Calculated properties

compound  space group  method  remark  total magnetic moment [μB per formula unit]
cubic CsF$_{6}$Rb$_{2}$Ru  Fm$\bar{3}$m, cubic  TPSS  another spin order may be lower  1.0